Crystal & Symmetry & System & Functional & Result \\
\hline
D022 titanium trialuminide & #139 & vanadium-on-aluminum substitution (site 2 of 2), 1 out of 27 & PET-OMat-S (machine-learned potential) & energy of substitution 0.97 eV \\
K2MgUTe4 & #10 & - & r2SCAN+rVV10 & total DOS at the Fermi energy calculated with SOC 0.30 per eV per atom \\